Formula, Symmetry, Method, Unit cell volume [Å³], Number of formula units Z
calcium tungstate, I41/a, r2SCAN meta-GGA, 314.1, 4